Calculated properties

[r2SCAN with independent particles and HSE06's gap, at 589 nm] KNbO2 (P63/mmc), gap: HSE06, wavelength: 589, thickness: 500: refractive index at 589 nm = 3.17, birefringence at 589 nm = 1.381
[PBE+D3 with independent particles and HSE06's gap, at 589 nm] antimony selenide iodide (No. 62), gap: HSE06, wavelength: 589, thickness: 100: refractive index at 589 nm = 4.44, birefringence at 589 nm = 0.819
[r2SCAN+rVV10 with independent particles and HSE06's gap, at 589 nm] rock-salt AgCl (Fm-3m), gap: HSE06, wavelength: 589, thickness: 500: refractive index at 589 nm = 2.15, birefringence at 589 nm = 0.000 [experiment: refractive index 2.07 (printed as n_e)]